First-principles data

AgPuTe2 (P-421m)
functional: r2SCAN+rVV10
electron effective mass: 4.40 m0

CoGa5Ir4 (P4/mmm)
functional: r2SCAN
Fermi-level DOS projected onto Co 3d orbitals (per eV per Co atom): 0.34
Fermi-level DOS projected onto Ir 5d orbitals (per eV per Ir atom): 0.20
Fermi-level DOS projected onto Ga 4s orbitals (per eV per Ga atom): 0.043
Fermi-level DOS projected onto Ga 4p orbitals (per eV per Ga atom): 0.074

BaMg4Ga (Pmma)
functional: r2SCAN
average Ba Bader charge: 1.04 e
average Mg Bader charge: 0.64 e
average Ga Bader charge: -3.58 e

Li2Sn (Cmcm)
functional: r2SCAN
ħω_p: 3.93 eV
√⟨v_F²⟩: 8.84 ×10⁵ m/s
product of resistivity and mean free path: 30.8 ×10⁻¹⁶ Ω m²
minimum unscreened plasma frequency: 0.96 eV
maximum plasma energy ħω_p: 5.78 eV
resistivity–mean free path product along the best axis: 15.7 ×10⁻¹⁶ Ω m²

ZrMo3 (Fm-3m)
functional: PET-OMat-S (machine-learned potential)
formation enthalpy: 0.00 eV per atom

(100) As3Ba2Ti surface (Cmcm), terminated by BaAs over TiAs
functional: r2SCAN+rVV10
surface energy γ: 0.78 J/m2

O5SbV (C2/c), neutral vanadium vacancy (Vac_{V}), supercell of 28 atoms
functional: N12
net spin magnetic moment per cell: 3.002 μ_B
maximum atom-resolved spin moment: 0.766 μ_B

CdO7Si2Zr (C2), ε = -4.5% along [100], all other strain components zero
functional: HSE06
theoretical bandgap: 5.69 eV

F4LiNp (C2/c)
functional: r2SCAN
magnetization M: 0.00 μ_B/atom

melt-quenched amorphous Al-Zr-O (cation ratio Al:Zr = 79:21)
functional: r2SCAN+rVV10
remark: a learned potential made the glass; this method failed its lab check; its conductivities tend to be low
thermal conductivity at 600 K from Allen-Feldman theory: 1.62 W/(m·K)

BGa4P5 (I-4m2)
functional: GFN1-xTB (tight binding)
min. optical phonon freq. at Γ (imag. as negative): 66.86 cm-1

β-B2O3
functional: r2SCAN
remark: signs depend on the cell's orientation
electro-optical coefficient r13: 0.42 pm/V
electro-optical coefficient r33: -0.39 pm/V
electro-optical coefficient r51: 0.35 pm/V
electro-optical coefficient r23: 0.19 pm/V
electro-optical coefficient r42: 0.18 pm/V

CrF5 (Pbcm), Cl substituting for F (site 3 of 4), 1 in 20
functional: r2SCAN+rVV10
unit cell dimension a: 8.519 Å
b lattice parameter: 7.024 Å
lattice constant c: 5.518 Å
mean dopant–nearest-neighbour distance: 2.117 Å
relative change in mean atomic volume: 6.980 %

Mn4Si2Tb (Cmmm)
functional: r2SCAN
remark: 4f moments left out
magnetization M: 0.00 μ_B/atom

Li2PbS2Se2Sn (P2)
functional: PBEsol
formation enthalpy: -0.77 eV per atom

Dy2CuGe4O12 (P-1)
functional: r2SCAN+rVV10
remark: 4f moments left out; the magnetic order is undecided
magnetization M: 0.05 μ_B/atom

W5MoIr5Cu (Pm), neutral W vacancy (site 1 of 5), 24-atom cell
functional: vdW-DF-C09
density of electronic states g(E) within roughly 0.4 eV on either side of the Fermi level: 0.742 states/eV per atom

chalcopyrite CuGaSe2 (I-42d)
functional: HSE06
theoretical direct band gap: 1.35 eV
bandgap calculated with spin–orbit coupling (SOC): 1.29 eV
measured: band gap 1.68 eV (bulk), band gap 1.65 eV (chalcopyrite, direct)

(110) ordered Mg0.5Hg0.25Cd0.25S surface (I-42m)
functional: r2SCAN
remark: perhaps lowered by a distortion
surface energy γ: 0.60 J/m2

Al3CoCuNi (P3m1), -0.8% biaxial strain parallel to (11-20)
functional: PBEsol
density of electronic states g(E) within roughly 0.2 eV on either side of the Fermi level: 0.420 states/eV per atom
Drude plasma energy ħω_p averaged over directions: 5.041 eV
⟨ρλ⟩ (orientational average): 11.26 10⁻¹⁶ Ω m²
strain energy Es: 1.630 meV/atom
mean in-plane stress σ∥ (positive = tensile): -2.758 GPa

Hf5In3P (P63/mcm)
functional: r2SCAN
mean imaginary dielectric constant ε₂ due to interband transitions at wavelengths of 800 to 2500 nm: 29

zinc-blende ZnSe (F-43m), interstitial Se
functional: r2SCAN with HSE06 band edges
number of unpaired spins in charge state +1: 1
number of unpaired spins in charge state 0: 0.00

TaNb2Ir (P42/mmc), (001) surface, ending in half a plane of Ta over Nb2Ir
functional: r2SCAN
average surface stress (fxx + fyy)/2 (positive in tension): 3.0 N/m

C2TiW2 (Immm)
functional: r2SCAN
dimensionless electron–phonon coupling λel-ph: 0.485
electronic mean free path ℓ at 300 K: 5.636 nm

Ga2IrLa2 (C2/m)
functional: r2SCAN
46 component of the elastic stiffness tensor in Voigt notation: 12.8 GPa

CuGeLa3S7 (P63), Nd replacing La (NdLa), at the allowed chemical potentials that minimize its formation energy
functional: r2SCAN with HSE06 band edges
remark: further charges may be stable
formation energy with the Fermi level at midgap: 0.02 eV

Br6NpRbV (P-31c)
functional: r2SCAN+U+rVV10
magnetization M: 0.00 μ_B/atom

(110) AuCu surface (Pm-3m), film 8.6 angstroms in thickness
functional: PBEsol
surface energy γ: 1.28 J/m2

RhPtZnAl (P4mm)
functional: r2SCAN
density of states at the Fermi level with spin-orbit coupling: 0.28 per eV per atom
atomisation energy per atom including spin-orbit effects: 4.71 eV per atom

Cu2S2SeSn (Cmc21)
functional: r2SCAN with spin–orbit coupling
remark: The undoped crystal's own electrons and holes change the coefficient by 10 μV/K or more up to 10¹⁹ per cm³ at 300 K, up to 10²⁰ at 600 K and up to 10²⁰ at 900 K, and the second set's often at heavier doping and lower temperature too. Those values, of which some even have their sign reversed, hang on the gap, and on giving electrons and holes the same relaxation time. r2SCAN usually makes a gap too narrow. HSE06 gives these bands a gap of 0.60 eV
S (undoped, τ ∝ 1/DOS, 300 K): -53 μV K⁻¹
S (undoped, τ ∝ 1/DOS, 600 K): -32 μV K⁻¹
S (undoped, τ ∝ 1/DOS, 900 K): -25 μV K⁻¹

ordered W0.75Mo0.25 (Cmmm)
functional: r2SCAN
min. optical phonon freq. at Γ (imag. as negative): 98.48 cm-1

CuMgScTe3 (P21/m)
functional: r2SCAN+rVV10
electron effective mass along a: 0.32 m0
me* along b: 0.35 m0
effective electron mass along c*: 18 m0